Simulation summary

r²SCAN predicts that LaNiGaAl [R3m] has a shear elastic modulus of 48.3 GPa, a Young's modulus of 122 GPa, a Poisson's coefficient ν of 0.26, a crystal density of 6.02 g/cm^3, a bulk modulus of 83.6 GPa and an A^U of 0.84.

r²SCAN+rVV10 predicts that Bi2Pd4Se7 [C2/m] (NM calculation) has a crystal density of 6.85 g/cm^3, a cohesive energy Ec of 3.47 eV per atom and a DOS at EF of 0.045 per eV per atom.